{"compound": "trigonal Na₂LuS₂", "space_group": "#164", "method": "r2SCAN+rVV10", "unit cell volume [Å³]": 252.0, "number of formula units Z": 2}
{"compound": "Heusler Ni₂CuSn", "method": "PBEsol", "volume of the conventional unit cell (Z = 4) [Å³]": 205.0}
{"compound": "tetragonal HfZr₂NbO₈", "space_group": "#115", "method": "PBE", "volume of the conventional unit cell (12 atoms) [Å³]": 135.7, "volume per atom [Å³]": 11.31}
{"compound": "tetragonal Mo₂AlSi₃", "space_group": "#99", "method": "r2SCAN", "volume of the unit cell (6 atoms) [Å³]": 82.74}
{"compound": "monoclinic BaSrCaS₃", "space_group": "#12", "method": "PBEsol", "conventional cell volume [Å³]": 644.0, "number of formula units Z": 4}
{"compound": "cubic ScPtNiSn", "space_group": "#216", "method": "PBEsol", "unit cell volume [Å³]": 258.8, "number of atoms in the cell": 16}
{"compound": "trigonal Mg₂Pd₄In₃", "space_group": "#164", "method": "PBEsol", "conventional cell volume (Z = 1) [Å³]": 154.4}
{"compound": "Ta3Ir2In3", "space_group": "P-62m", "method": "PBEsol", "volume of the conventional unit cell [Å³]": 143.6, "number of formula units Z": 1, "volume per atom [Å³]": 17.95}